First-principles data

SnHfSr2O6 [Fm-3m] by DFT-r2SCAN → shear modulus of elasticity 102 GPa, Young's modulus E 255 GPa, Poisson ratio 0.25, ρ 6.91 g cm⁻³, bulk modulus −V(∂P/∂V) 172 GPa, universal anisotropy index A^U 0.13
TiO5Se [C2/c] by DFT-r2SCAN → shear modulus of elasticity 40.0 GPa, Young's modulus E 98.6 GPa, Poisson ratio 0.23, ρ 3.73 g cm⁻³, bulk modulus −V(∂P/∂V) 48.1 GPa, universal anisotropy index A^U 1.9
Ti3GaB4 [Pmmm] by DFT-r2SCAN → shear modulus of elasticity 178 GPa, Young's modulus E 414 GPa, Poisson ratio 0.16, ρ 5.24 g cm⁻³, bulk modulus −V(∂P/∂V) 204 GPa, universal anisotropy index A^U 0.38
Pb2K2Ge2O7 [P-3] by r2SCAN+rVV10 → shear modulus of elasticity 26 GPa, Young's modulus E 66 GPa
La3Co7B2 [C2/m] by DFT-r2SCAN → shear modulus of elasticity 43.0 GPa, Young's modulus E 114 GPa, Poisson ratio 0.32, ρ 8.32 g cm⁻³, bulk modulus −V(∂P/∂V) 102 GPa, universal anisotropy index A^U 0.53
gamma-PdCl2 [P21/c] by r2SCAN+rVV10 → shear modulus of elasticity 13.6 GPa, Young's modulus E 35.1 GPa, Poisson ratio 0.29, ρ 4.53 g cm⁻³, bulk modulus −V(∂P/∂V) 21.8 GPa, universal anisotropy index A^U 3.5 [expt.: PdCl2 (orthorhombic, Pnnm): density = 4 g/cm³ (291 K)]
Mg3IrPd2Ga3 [P-62m] by DFT-r2SCAN → shear modulus of elasticity 42.3 GPa, Young's modulus E 112 GPa, Poisson ratio 0.33, ρ 7.90 g cm⁻³, bulk modulus −V(∂P/∂V) 103 GPa, universal anisotropy index A^U 0.62
Zr3La2Si4 [P21/c] by DFT-r2SCAN → shear modulus of elasticity 63.5 GPa, Young's modulus E 158 GPa, Poisson ratio 0.24, ρ 5.63 g cm⁻³, bulk modulus −V(∂P/∂V) 102 GPa, universal anisotropy index A^U 0.08
Ta2Cr3Si [P63/mmc] by DFT-r2SCAN → shear modulus of elasticity 146 GPa, Young's modulus E 369 GPa
Sn4TaTi [I4/mcm] by DFT-r2SCAN → shear modulus of elasticity 46.6 GPa, Young's modulus E 120 GPa, Poisson ratio 0.29, ρ 8.64 g cm⁻³, bulk modulus −V(∂P/∂V) 95.9 GPa, universal anisotropy index A^U 0.15
ZnZr3 [P4/mmm] by DFT-r2SCAN → shear modulus of elasticity 40.4 GPa, Young's modulus E 107 GPa, Poisson ratio 0.32, ρ 6.69 g cm⁻³, bulk modulus −V(∂P/∂V) 99.5 GPa, universal anisotropy index A^U 2.0
CrRu4Ga3 [I4/mmm] by DFT-r2SCAN → shear modulus of elasticity 106 GPa, Young's modulus E 275 GPa, Poisson ratio 0.29, ρ 10.3 g cm⁻³, bulk modulus −V(∂P/∂V) 221 GPa, universal anisotropy index A^U 0.21
Ga2RuMg6 [P-62m] by DFT-r2SCAN → shear modulus of elasticity 38.0 GPa, Young's modulus E 94.3 GPa, Poisson ratio 0.24, ρ 3.83 g cm⁻³, bulk modulus −V(∂P/∂V) 60.6 GPa, universal anisotropy index A^U 0.20
LaCu3Ru4O12 [Im-3] by DFT-r2SCAN → shear modulus of elasticity 91 GPa, Young's modulus E 241 GPa
SnTiO4 [Cmmm] by DFT-r2SCAN → shear modulus of elasticity 109 GPa, Young's modulus E 280 GPa, Poisson ratio 0.29, ρ 5.67 g cm⁻³, bulk modulus −V(∂P/∂V) 217 GPa, universal anisotropy index A^U 1.7
layered Ti3Li2O7 by DFT-r2SCAN → shear modulus of elasticity 58.1 GPa, Young's modulus E 147 GPa, Poisson ratio 0.26, ρ 3.43 g cm⁻³, bulk modulus −V(∂P/∂V) 90.0 GPa, universal anisotropy index A^U 0.95
PdV2TiN [P4/mmm] by DFT-r2SCAN → shear modulus of elasticity 112 GPa, Young's modulus E 284 GPa, Poisson ratio 0.26, ρ 7.00 g cm⁻³, bulk modulus −V(∂P/∂V) 199 GPa, universal anisotropy index A^U 0.15
GaSc3O [P63/mmc] by DFT-r2SCAN → shear modulus of elasticity 60.8 GPa, Young's modulus E 150 GPa, Poisson ratio 0.23, ρ 4.41 g cm⁻³, bulk modulus −V(∂P/∂V) 92.3 GPa, universal anisotropy index A^U 0.46
Rb4Ge3B6O17 [Cc] by DFT-r2SCAN → shear modulus of elasticity 29.1 GPa, Young's modulus E 71.3 GPa, Poisson ratio 0.22, ρ 3.66 g cm⁻³, bulk modulus −V(∂P/∂V) 42.6 GPa, universal anisotropy index A^U 0.61
Pd8Ge [I4/mmm] by DFT-r2SCAN → shear modulus of elasticity 30 GPa, Young's modulus E 85 GPa
Rh6WTi [P4/mmm] by DFT-r2SCAN → shear modulus of elasticity 169 GPa, Young's modulus E 423 GPa, Poisson ratio 0.25, ρ 12.6 g cm⁻³, bulk modulus −V(∂P/∂V) 283 GPa, universal anisotropy index A^U 0.34
Nb12Li7O24 [P-1] by DFT-r2SCAN → shear modulus of elasticity 72 GPa, Young's modulus E 180 GPa
Sn3Au8Sr3 [Pnnm] by DFT-r2SCAN → shear modulus of elasticity 22.9 GPa, Young's modulus E 62.2 GPa, Poisson ratio 0.36, ρ 11.2 g cm⁻³, bulk modulus −V(∂P/∂V) 71.9 GPa, universal anisotropy index A^U 0.16
HgAg2GeTe4 [I-4] by r2SCAN+rVV10 → shear modulus of elasticity 14 GPa, Young's modulus E 37 GPa